BaLa2YRu in P4/mmm by PBEsol -> lowest Γ-point phonon frequency excluding acoustic modes (imaginary reported as negative) 23.22 cm-1
Cd3Zn2STe4 in Cm by r2SCAN -> lowest Γ-point phonon frequency excluding acoustic modes (imaginary reported as negative) 33.00 cm-1
BaCa4Cd in P4/mmm, +1.5% biaxial strain in the (001) plane by HSE06 -> lowest Γ-point phonon frequency excluding acoustic modes (imaginary reported as negative) 40.91 cm-1
Ti2MoAl5 in Pmmm by PBEsol -> lowest Γ-point phonon frequency excluding acoustic modes (imaginary reported as negative) 156.2 cm-1
Ga4Al2N4SbP in Cm, +3% biaxial strain in the (100) plane, other dimensions held by PET-OMat-S (machine-learned potential) -> lowest Γ-point phonon frequency excluding acoustic modes (imaginary reported as negative) 55.21 cm-1
L12 CoPt3 by MEAM (force field) -> lowest Γ-point phonon frequency excluding acoustic modes (imaginary reported as negative) 124.3 cm-1
In3GaP3As in Pmm2 by PBEsol -> lowest Γ-point phonon frequency excluding acoustic modes (imaginary reported as negative) 51.64 cm-1, directionally averaged lattice thermal conductivity κL at 300 K 20.99 W/(m·K), lattice thermal conductivity (κxx + κyy + κzz)/3 at 300 K with one isotope per element 21.15 W/(m·K)
LuTe in P-6m2 by LDA -> lowest Γ-point phonon frequency excluding acoustic modes (imaginary reported as negative) 145.9 cm-1